crystal  space group  theory  total spin moment [μB per formula unit]
Co2NiTeO6  #148  r²SCAN+U  0.00